First-principles data

Ba2SrO3 (space group Immm), at 300 K; DFT-r2SCAN; phonon thermal conductivity 2.7 W m-1 K-1; phonon thermal conductivity of the isotopically pure crystal 2.7 W m-1 K-1; lattice thermal conductivity at a crystallite size of 100 nm 2.0 W m-1 K-1; thermal diffusivity due to phonons 1.4 mm²/s; C_V per unit volume 1.93 MJ/(m³ K); anharmonic phonon linewidth as a percentage of phonon frequency (weighted by heat capacity) 7.7
amorphous Ge14Sb14Se72; r2SCAN with HSE06's shift (remark: a learned potential made the glass; this method failed a lab check: Tauc gap, between like materials); calculated band gap energy by the Tauc method 1.627 eV